We ran Boltzmann equation in r2SCAN on Bi3DyO13PbSi3 (P21) and found that its mean width of the phonons, as a share of their frequency, in r2SCAN at 300 K is 8.2 %.